Computed values

DFT (PBEsol) run on CSi3 in No. 11 finished: volume of the unit cell = 120.3 Å³, number of formula units Z = 2
r2SCAN+rVV10 run on MgAlBiTe in R3m finished: unit cell volume (hexagonal axes) = 390.8 Å³, number of atoms in the cell = 12
DFT (PBE) run on HfSi4Ta3 in No. 6 finished: volume of the unit cell (8 atoms) = 127.0 Å³
DFT (PBEsol) run on SnCSi in Cm finished: unit cell volume = 198.9 Å³, number of atoms in the cell = 12, volume per atom = 16.58 Å³